When Al3AgY (#119) is calculated with r²SCAN, the minimum over directions of the r2SCAN phonon-limited resistivity ρ at 300 K is 11.52 micro-ohm cm.
When BaPd5 (P6/mmm) is calculated with r²SCAN, the minimum over directions of the r2SCAN phonon-limited resistivity ρ at 300 K is 22.21 micro-ohm cm, the maximum-to-minimum directional resistivity ratio from the r²SCAN functional is 1.45, the phonon-limited resistivity at 77 K from the Ziman formula (r2SCAN) is 5.79 micro-ohm cm, the phonon-limited (1/ρ)(dρ/dT) at T = 300 K from r2SCAN is 0.34 % per K, the Drude relaxation time at 300 K is 10.0 fs and the intraband plasma energy at the r2SCAN level is 4.19 eV.
We ran r²SCAN on InY3N (#221) and found that its minimum over directions of the r2SCAN phonon-limited resistivity ρ at 300 K is 25.14 micro-ohm cm, its maximum-to-minimum directional resistivity ratio from the r²SCAN functional is 1, its phonon-limited resistivity at 77 K from the Ziman formula (r2SCAN) is 3.23 micro-ohm cm, its phonon-limited (1/ρ)(dρ/dT) at T = 300 K from r2SCAN is 0.39 % per K, its Drude mean free time of electrons at 300 K from the r2SCAN functional is 19.7 fs and its intraband plasma energy at the r2SCAN level is 3.14 eV.
When Ag2YbSi2 (#139) is calculated with r²SCAN, the minimum over directions of the r2SCAN phonon-limited resistivity ρ at 300 K is 9.18 micro-ohm cm, the maximum-to-minimum directional resistivity ratio from the r²SCAN functional is 1.47, the ρ_ph(77 K) from Ziman's resistivity formula is 1.74 micro-ohm cm, the phonon-limited (1/ρ)(dρ/dT) at T = 300 K from r2SCAN is 0.374 % per K, the Drude mean free time of electrons at 300 K from the r2SCAN functional is 20.8 fs and the intraband plasma energy at the r2SCAN level is 4.50 eV.
When BaCd2Ge2 (I4/mmm) is calculated with r²SCAN, the minimum over directions of the r2SCAN phonon-limited resistivity ρ at 300 K is 49.97 micro-ohm cm.
When Al5Rh (#140) is calculated with r²SCAN, the minimum over directions of the r2SCAN phonon-limited resistivity ρ at 300 K is 42.87 micro-ohm cm.
We ran r²SCAN on perovskite PdCaH3 (#221) and found that its minimum over directions of the r2SCAN phonon-limited resistivity ρ at 300 K is 4.28 micro-ohm cm, its maximum-to-minimum directional resistivity ratio from the r²SCAN functional is 1, its phonon-limited resistivity at 77 K from the Ziman formula (r2SCAN) is 0.17 micro-ohm cm, its phonon-limited (1/ρ)(dρ/dT) at T = 300 K is 0.78 % per K, its Drude mean free time of electrons at 300 K from the r2SCAN functional is 34.4 fs and its intraband plasma energy at the r2SCAN level is 5.76 eV.
We ran r²SCAN on ScBe5 (P6/mmm) and found that its minimum over directions of the r2SCAN phonon-limited resistivity ρ at 300 K is 8.09 micro-ohm cm, its maximum-to-minimum directional resistivity ratio from the r²SCAN functional is 1.27, its phonon-limited resistivity at 77 K from the Ziman formula (r2SCAN) is 0.48 micro-ohm cm, its phonon-limited (1/ρ)(dρ/dT) at T = 300 K from r2SCAN is 0.51 % per K, its Drude relaxation time at 300 K is 17.6 fs and its intraband plasma energy at the r2SCAN level is 5.44 eV.
When RhSrH3 (#221) is calculated with r²SCAN, the minimum over directions of the r2SCAN phonon-limited resistivity ρ at 300 K is 2.67 micro-ohm cm, the maximum-to-minimum directional resistivity ratio from the r²SCAN functional is 1, the phonon-limited resistivity at 77 K from the Ziman formula (r2SCAN) is 0.14 micro-ohm cm, the phonon-limited (1/ρ)(dρ/dT) at T = 300 K from r2SCAN is 0.852 % per K, the Drude mean free time of electrons at 300 K from the r2SCAN functional is 49.7 fs and the intraband plasma energy at the r2SCAN level is 6.07 eV.
We ran r²SCAN on Al2OsTc (#129) and found that its minimum over directions of the r2SCAN phonon-limited resistivity ρ at 300 K is 21.02 micro-ohm cm, its maximum-to-minimum directional resistivity ratio from the r²SCAN functional is 5.23, its phonon-limited resistivity at 77 K from the Ziman formula (r2SCAN) is 3.93 micro-ohm cm, its phonon-limited (1/ρ)(dρ/dT) at T = 300 K from r2SCAN is 0.376 % per K, its Drude mean free time of electrons at 300 K from the r2SCAN functional is 13.6 fs and its intraband plasma energy at the r2SCAN level is 3.53 eV.
We ran r²SCAN on Al2PdLi (#225) and found that its minimum over directions of the r2SCAN phonon-limited resistivity ρ at 300 K is 5.79 micro-ohm cm, its maximum-to-minimum directional resistivity ratio from the r²SCAN functional is 1, its phonon-limited resistivity at 77 K from the Ziman formula (r2SCAN) is 0.69 micro-ohm cm, its phonon-limited (1/ρ)(dρ/dT) at T = 300 K from r2SCAN is 0.39 % per K, its Drude mean free time of electrons at 300 K from the r2SCAN functional is 16.0 fs and its intraband plasma energy at the r2SCAN level is 7.27 eV.
When RhLaSi3 (#107) is calculated with r²SCAN, the minimum over directions of the r2SCAN phonon-limited resistivity ρ at 300 K is 29.18 micro-ohm cm, the maximum-to-minimum directional resistivity ratio from the r²SCAN functional is 1.12, the phonon-limited resistivity at 77 K from the Ziman formula (r2SCAN) is 3.65 micro-ohm cm, the phonon-limited (1/ρ)(dρ/dT) at T = 300 K is 0.39 % per K, the Drude mean free time of electrons at 300 K from the r2SCAN functional is 8.9 fs and the intraband plasma energy at the r2SCAN level is 4.26 eV.
We ran r²SCAN on SnSrP (#129) and found that its minimum over directions of the r2SCAN phonon-limited resistivity ρ at 300 K is 34.03 micro-ohm cm.
We ran r²SCAN on Ga2NiLi (#225) and found that its minimum over directions of the r2SCAN phonon-limited resistivity ρ at 300 K is 7.17 micro-ohm cm, its maximum-to-minimum directional resistivity ratio from the r²SCAN functional is 1, its phonon-limited resistivity at 77 K from the Ziman formula (r2SCAN) is 1.13 micro-ohm cm, its phonon-limited (1/ρ)(dρ/dT) at T = 300 K from r2SCAN is 0.37 % per K, its Drude mean free time of electrons at 300 K from the r2SCAN functional is 13.0 fs and its intraband plasma energy at the r2SCAN level is 7.26 eV.
We ran r²SCAN on AlPdMgSc (#216) and found that its minimum over directions of the r2SCAN phonon-limited resistivity ρ at 300 K is 33.58 micro-ohm cm, its maximum-to-minimum directional resistivity ratio from the r²SCAN functional is 1, its phonon-limited resistivity at 77 K from the Ziman formula (r2SCAN) is 4.80 micro-ohm cm, its phonon-limited (1/ρ)(dρ/dT) at T = 300 K from r2SCAN is 0.38 % per K, its Drude mean free time of electrons at 300 K from the r2SCAN functional is 39.8 fs and its intraband plasma energy at the r2SCAN level is 1.91 eV.